Computed values

Bi$_{2}$CuKS$_{4}$ in Cmc2$_{1}$ by derived from r2SCAN and from the RPA on formation and cohesion (on r2SCAN's orbitals) => ΔE$_{f}$(RPA) − ΔE$_{f}$(DFT) 0.006 eV per atom
S$_{5}$TeTi$_{3}$ in P3m1 by derived from r2SCAN and from the RPA on formation and cohesion (on r2SCAN's orbitals) => ΔE$_{f}$(RPA) − ΔE$_{f}$(DFT) 0.093 eV per atom
zinc blende GeSi by derived from r2SCAN and from the RPA on formation and cohesion (on r2SCAN's orbitals) => ΔE$_{f}$(RPA) − ΔE$_{f}$(DFT) -0.013 eV per atom